Within r²SCAN, Li$_7$Nd$_2$Te$_6$ [No. 160] is found to have a density ρ of 4.51 g/cc, an energy above the convex hull of competing phases of 34 meV/atom and a DOS(E$_F$) of 0.13 per eV per atom. Within r²SCAN, PbGeF$_8$ [No. 148] is found to have a density ρ of 5.09 g/cc, an energy above the convex hull of competing phases of 11 meV/atom and a cohesive energy of the solid of 3.66 eV atom⁻¹. Within r²SCAN, Re$_3$BC [No. 164] is found to have a density ρ of 17.40 g/cc, an energy above the convex hull of competing phases of -4 meV/atom, a cohesive energy of the solid of 7.49 eV atom⁻¹ and a DOS(E$_F$) of 0.23 per eV per atom. ScPtSi [No. 109] was studied in r²SCAN, where its density ρ equals 8.22 g/cc, its cohesive energy of the solid equals 5.90 eV atom⁻¹ and its DOS(E$_F$) equals 0.557 per eV per atom. Within r²SCAN, CaNi$_3$B$_2$ [No. 191] is found to have a density ρ of 6.03 g/cc, a cohesive energy of the solid of 5.09 eV atom⁻¹ and a DOS(E$_F$) of 0.42 per eV per atom. Within r²SCAN, lithium orthomolybdate [No. 82] is found to have a density ρ of 3.10 g/cc, an energy above the convex hull of competing phases of 53 meV/atom and a cohesive energy of the solid of 5.15 eV atom⁻¹. When Li2MoO4 (R-3) is measured, the density is 3.03 g/cm³ (single crystal). Within r²SCAN, Al$_2$B$_3$O$_6$N [No. 186] is found to have a density ρ of 3.23 g/cc, an energy above the convex hull of competing phases of 145 meV/atom and a cohesive energy of the solid of 6.51 eV atom⁻¹. L21 Cu$_2$ZrAl was studied in r²SCAN, where its density ρ equals 6.82 g/cc, its energy above the convex hull of competing phases equals 7 meV/atom, its cohesive energy of the solid equals 4.66 eV atom⁻¹ and its DOS(E$_F$) equals 0.30 per eV per atom. SnReF6 [R-3] was studied in r²SCAN, where its density ρ equals 5.32 g/cc and its cohesive energy of the solid equals 4.33 eV atom⁻¹. SrZnAs$_2$ [No. 62] was studied in r²SCAN, where its density ρ equals 5.43 g/cc, its energy above the convex hull of competing phases equals 23 meV/atom, its cohesive energy of the solid equals 3.09 eV atom⁻¹ and its DOS(E$_F$) equals 0.059 per eV per atom. Within r²SCAN+rVV10, Ba$_2$P$_7$I [No. 11] is found to have a density ρ of 3.87 g/cc, an energy above the convex hull of competing phases of -34 meV/atom and a cohesive energy of the solid of 3.95 eV atom⁻¹. Within r²SCAN+rVV10, CoVCl4 [Cmcm] is found to have a density ρ of 3.26 g/cc, an energy above the convex hull of competing phases of 56 meV/atom and a cohesive energy of the solid of 3.89 eV atom⁻¹. Ca$_2$Ir$_3$Al$_9$ [No. 63] was studied in r²SCAN, where its density ρ equals 6.36 g/cc, its energy above the convex hull of competing phases equals -68 meV/atom, its cohesive energy of the solid equals 4.94 eV atom⁻¹ and its DOS(E$_F$) equals 0.32 per eV per atom. CeCoGa [C2/m] was studied in r²SCAN, where its density ρ equals 8.20 g/cc, its cohesive energy of the solid equals 4.37 eV atom⁻¹ and its DOS(E$_F$) equals 0.64 per eV per atom. Within r²SCAN+U, NiPdF$_6$ [No. 148] is found to have a density ρ of 4.94 g/cc and an energy above the convex hull of competing phases of -74 meV/atom. Ni$_2$Te [No. 166] was studied in r²SCAN, where its density ρ equals 7.46 g/cc, its energy above the convex hull of competing phases equals 13 meV/atom, its cohesive energy of the solid equals 3.98 eV atom⁻¹ and its DOS(E$_F$) equals 0.60 per eV per atom. Within r²SCAN, Ag$_2$BaF$_4$ [No. 123] is found to have a density ρ of 5.28 g/cc, an energy above the convex hull of competing phases of 70 meV/atom and a cohesive energy of the solid of 3.99 eV atom⁻¹. Rb$_4$Au$_7$Tl$_2$ [No. 166] was studied in r²SCAN, where its density ρ equals 8.60 g/cc, its energy above the convex hull of competing phases equals 35 meV/atom, its cohesive energy of the solid equals 2.67 eV atom⁻¹ and its DOS(E$_F$) equals 0.15 per eV per atom. RbMg$_2$Zn$_2$As$_3$ [No. 166] was studied in r²SCAN, where its density ρ equals 4.21 g/cc, its energy above the convex hull of competing phases equals -27 meV/atom and its cohesive energy of the solid equals 2.60 eV atom⁻¹. OsZn [R-3m] was studied in r²SCAN, where its density ρ equals 15.15 g/cc, its cohesive energy of the solid equals 4.73 eV atom⁻¹ and its DOS(E$_F$) equals 0.54 per eV per atom. Li$_3$LaBi$_2$ [No. 164] was studied in r²SCAN, where its density ρ equals 6.50 g/cc, its energy above the convex hull of competing phases equals -28 meV/atom and its cohesive energy of the solid equals 3.09 eV atom⁻¹. Within r²SCAN+rVV10, Ta$_2$WNiSe [No. 129] is found to have a density ρ of 13.62 g/cc, an energy above the convex hull of competing phases of 115 meV/atom, a cohesive energy of the solid of 6.87 eV atom⁻¹ and a DOS(E$_F$) of 0.43 per eV per atom. Within r²SCAN, lead hafnium oxide [No. 161] is found to have a density ρ of 10.11 g/cc, an energy above the convex hull of competing phases of 18 meV/atom and a cohesive energy of the solid of 6.30 eV atom⁻¹. sodium beryllium phosphate [No. 7] was studied in r²SCAN+rVV10, where its density ρ equals 2.43 g/cc and its cohesive energy of the solid equals 5.50 eV atom⁻¹. Experiment gives NaBePO4 (beryllonite, P21/c) a density of 2.81 g/cm³ (measured specific gravity).